First-principles data

Within r2SCAN, Al9Ag2Sr3 [Immm, orthorhombic] is found to have a width of the hyperbolic region of 0.00 eV and an average interband ε₂ between 800 and 2500 nm of 40. N-type carriers in GaInZnSe3S [P1, triclinic] was studied in r²SCAN + spin-orbit coupling, where its (PF/τ)_max (300 K) equals 1.7 ×10¹⁰ W/(m K² s), its (PF/τ)_max (600 K) equals 4.7 ×10¹⁰ W/(m K² s) and its (PF/τ)_max (900 K) equals 11 ×10¹⁰ W/(m K² s). Within PET-OMAD-S (machine-learned potential), Sn4CuPd2 [R-3m, rhombohedral] (at p = 1 GPa) is found to have a volume of 20 Å3/atom. Ga8P4As3Sb [P3m1, trigonal] was studied in GFN1-xTB (tight binding), where its shear modulus (VRH average) equals 26.63 GPa, its modulus of elasticity (Hill average) equals 69.99 GPa, its C11 equals 97.46 GPa, its C12 equals 56.36 GPa, its C13 equals 31.23 GPa and its C33 equals 132.7 GPa. Co2Sr2O5 [C2, monoclinic] was studied in r²SCAN+U, where its density of states effective mass for electrons equals 22 m_0, its effective DOS Nc (T = 300 K) equals 2.5e+21 cm^-3, its CB1–CB2 separation within the CBM spin channel equals 0.05 eV, its hole effective mass mp* equals 3.2 m_0, its hole density-of-states effective mass equals 4.4 m_0 and its effective DOS Nv (T = 300 K) equals 2.3e+20 cm^-3. Within r2SCAN, CoTiSi [P-62m, hexagonal] is found to have a bulk modulus of 182 GPa. In substituting for Al in CuZn2AlTe4 [I-42m] (1 in 5) was studied in LDA (remark: doubtful: it includes the strain energy of another functional's geometry), where its substitutional energy equals 0.4 eV. Within r2SCAN, Al4AuPd [P4/mmm, tetragonal] is found to have a daylight transmission at 10 nm thickness of 69 %, a width of the hyperbolic region of 0.00 eV and an average interband ε₂ between 800 and 2500 nm of 15. C4H8Cl2O [C2/c, monoclinic] was studied in r²SCAN+rVV10, where its density of states effective mass for electrons equals 7.8 m_0, its effective DOS Nc (T = 300 K) equals 5.5e+20 cm^-3, its energy difference between the first and second conduction bands equals 0.00 eV, its hole effective mass mp* equals 13 m_0, its hole density-of-states effective mass equals 11 m_0 and its effective DOS Nv (T = 300 K) equals 8.8e+20 cm^-3. La2CuAg [Pmc21] was studied in r2SCAN, where its partial DOS of La 5d states at EF per eV and La atom equals 0.77, its partial DOS of La 4f states at EF per eV and La atom equals 0.079, its partial DOS of Cu 3d states at EF per eV and Cu atom equals 0.053 and its partial DOS of Ag 4d states at EF per eV and Ag atom equals 0.030. Ba2YPdO6 [Fm-3m] was studied in r2SCAN, where its Re εr at 633 nm wavelength equals 4.7 and its imaginary part of the dielectric constant at a wavelength of 633 nm equals 0.50. K2S2O5 [P2_1/m, monoclinic] was studied in r2SCAN, where its one-dimensional rms displacement of K atoms at 298 K equals 0.153 Å, its one-dimensional rms displacement of S atoms at 298 K equals 0.139 Å and its one-dimensional rms displacement of O atoms at 298 K equals 0.183 Å. AgZn5Al6 [Cmmm] was studied in r2SCAN, where its dip position in the reflection spectrum equals 570 nm and its reflectivity at the bottom of the spectral dip equals 74 %. Within r2SCAN, AlGaBa [Cm, monoclinic] is found to have a 5p-projected electron count per Ba site in the occupied bands of 5.9, an EF-referenced center of mass of the occupied Ba 5p partial DOS of -13.96 eV, a 4s-projected electron count per Ga site in the occupied bands of 1.2, an EF-referenced center of mass of the occupied Ga 4s partial DOS of -6.20 eV, a 4p-projected electron count per Ga site in the occupied bands of 2.6 and an EF-referenced center of mass of the occupied Ga 4p partial DOS of -2.32 eV. FeHo6Sb2 [P-62m, hexagonal] was studied in r²SCAN+rVV10, where its main component Vzz of the EFG tensor at Fe equals -0.75 ×10²¹ V/m², its electric field gradient asymmetry η at the iron nucleus equals 0.00, its main component Vzz of the EFG tensor at Sb equals -2.10 ×10²¹ V/m², its electric field gradient asymmetry η at the antimony nucleus equals 0.00, its abs(CQ) for Sb equals 27.6 MHz and its highest Sb NQR frequency equals 8.27 MHz. TlSbO4 [Cmmm, orthorhombic] was studied in r2SCAN, where its mh* along c equals 1.1 m_0, its hole effective mass along the a axis equals 2.8 m_0 and its mh* along b equals 14 m_0. Within HSE06, ZrCdO3 [Pnma, orthorhombic] is found to have a volume of 13 Å3/atom. Within r2SCAN, Al2Zn3Ti4 [C2/m, monoclinic] is found to have a main component Vzz of the EFG tensor at Al of -3.12 ×10²¹ V/m², an electric field gradient asymmetry η at the aluminum nucleus of 0.39, an abs(CQ) for Al of 11.0 MHz and a highest Al NQR frequency of 3.22 MHz. Y2Ge2Bi [P4/mbm, tetragonal] was studied in r2SCAN, where its bulk modulus equals 73 GPa. Al2RuNi9 [P4/mmm, tetragonal] was studied in r2SCAN, where its Re εr at 633 nm wavelength equals -14 and its imaginary part of the dielectric constant at a wavelength of 633 nm equals 29. Within r²SCAN+U, a (1 0 0)-oriented β-VO5S surface (O (out of O3S) termination above O, V, O2S (out of O3S), O, O and O3S) is found to have a surface formation energy of 0.6 J m⁻². Within r2SCAN, Ru3MoTi4 [P4/mmm, tetragonal] is found to have an interband contribution to ε2 at 0.5 eV of 50, an interband contribution to ε2 at 0.75 eV of 33, an interband contribution to ε2 at 1 eV of 15, an interband contribution to ε2 at 1.25 eV of 24, an interband contribution to ε2 at 1.5 eV of 29 and an interband contribution to ε2 at 2 eV of 37. The (110) surface of K3CuSn4 [Pmmn] was studied in r2SCAN (remark: may be polar), where its surface formation energy equals 0.3 J m⁻². Y2TiAs4F30 [C2/m, monoclinic] was studied in r2SCAN, where its E_f equals -2.9 eV/atom. Within r2SCAN, GaRh4Sr2Ge3 [P-4m2, tetragonal] is found to have an interband contribution to ε2 at 0.5 eV of 80, an interband contribution to ε2 at 0.75 eV of 56, an interband contribution to ε2 at 1 eV of 37, an interband contribution to ε2 at 1.25 eV of 27, an interband contribution to ε2 at 1.5 eV of 23 and an interband contribution to ε2 at 2 eV of 13. Cu2BaP2S6 [P-1, triclinic] was studied in r2SCAN, where its electron effective mass at 15° from [1−11] equals 0.56 m_0, its electron effective mass at 16° from [11−1] equals 1.1 m_0 and its electron effective mass at 23° from [1−10] equals 1.3 m_0. Within r2SCAN, hexagonal InNi2 is found to have an E_f of 0.0 eV/atom. Mn7Nb2Ta4H3 [R32, rhombohedral] (double counting: fixed, bands: r2scan, kelvin: 600) was studied in r²SCAN+DMFT at 600 K with a fixed double counting, where its relative DMFT spectral weight of the magnetic ions at the poorer gap edge (taken as 0 for no gap or a gap set by a wide band) equals 0.00 %. Within PBEsol, SnAlNb6 [Pm-3, cubic] is found to have an E_f of -0.2 eV/atom. Within r2SCAN, Sc5Rh6In [Cmmm] is found to have a color coordinate L* of 73, a redness (a*) of 4, a CIELAB b* of 16 and a colour coordinate C* (CIELAB) of 17. ScIr3B [Pm-3m] was studied in PBEsol, where its magnetic moment equals 0.0 μ_B/atom. CdCaSrP2 [Cmc2_1, orthorhombic] was studied in r²SCAN+rVV10, where its one-dimensional rms displacement of Sr atoms at 0 K equals 0.046 Å, its one-dimensional rms displacement of Ca atoms at 0 K equals 0.051 Å, its one-dimensional rms displacement of Cd atoms at 0 K equals 0.041 Å and its one-dimensional rms displacement of P atoms at 0 K equals 0.052 Å.